Within r²SCAN, orthorhombic CaCu2In4 [No. 62] is found to have a distance between the nearest copper and indium atoms of 2.70 Å and a distance between the nearest calcium and indium atoms of 3.21 Å.
Within r²SCAN, cubic LiPaNi4 [No. 216] is found to have a closest Ni–Ni contact distance of 2.39 Å, a distance between the nearest lithium and nickel atoms of 2.83 Å and a distance between the nearest protactinium and nickel atoms of 2.83 Å.
Within r2SCAN+rVV10, Cd2ZnAsI3 [Pm] is found to have a distance between the nearest zinc and arsenic atoms of 2.37 Å, a distance between the nearest cadmium and arsenic atoms of 2.54 Å, a distance between the nearest zinc and iodine atoms of 2.61 Å and a distance between the nearest cadmium and iodine atoms of 2.82 Å.
monoclinic Y2Ti4Co3N3 [No. 15] was studied in r²SCAN, where its distance between the nearest titanium and nitrogen atoms equals 2.07 Å, its distance between the nearest yttrium and nitrogen atoms equals 2.39 Å and its distance between the nearest titanium and cobalt atoms equals 2.59 Å.
monoclinic RbAc2IrO6(O2) [No. 10] was studied in r²SCAN, where its closest O–O contact distance equals 1.46 Å, its distance between the nearest iridium and oxygen atoms equals 1.90 Å, its distance between the nearest actinium and oxygen atoms equals 2.58 Å and its distance between the nearest rubidium and oxygen atoms equals 2.81 Å.
tetragonal Fr4USe5 [No. 79] was studied in r2SCAN+rVV10, where its distance between the nearest uranium and selenium atoms equals 2.62 Å and its distance between the nearest francium and selenium atoms equals 3.56 Å.
MgIrNbO6 [P42nm] was studied in r²SCAN, where its distance between the nearest iridium and oxygen atoms equals 1.92 Å, its distance between the nearest niobium and oxygen atoms equals 1.97 Å and its distance between the nearest magnesium and oxygen atoms equals 2.04 Å.
Within r²SCAN, hexagonal Co6AgP4 [No. 187] is found to have a distance between the nearest cobalt and phosphorus atoms of 2.19 Å and a distance between the nearest silver and phosphorus atoms of 2.69 Å.
Heusler ScNi2Sn [No. 225] was studied in r²SCAN, where its distance between the nearest nickel and tin atoms equals 2.69 Å and its distance between the nearest scandium and nickel atoms equals 2.69 Å.
Within r2SCAN+U, monoclinic CuCr(PO4)2 [No. 11] is found to have a distance between the nearest phosphorus and oxygen atoms of 1.51 Å, a distance between the nearest copper and oxygen atoms of 1.89 Å and a distance between the nearest chromium and oxygen atoms of 1.91 Å.
Within r²SCAN, monoclinic SrPbCdO4 [No. 10] is found to have a distance between the nearest lead and oxygen atoms of 2.11 Å, a distance between the nearest cadmium and oxygen atoms of 2.32 Å and a distance between the nearest strontium and oxygen atoms of 2.45 Å.
Within r²SCAN, rhombohedral Y9AlGe3S21 [No. 146] is found to have a distance between the nearest germanium and sulfur atoms of 2.20 Å, a distance between the nearest aluminum and sulfur atoms of 2.39 Å and a distance between the nearest yttrium and sulfur atoms of 2.64 Å.